At the rVV10 level, C16H10ZnN4S4 (C2) shows an average nearest-neighbor distance at the 2-coordinate Zn site of 2.150 Å.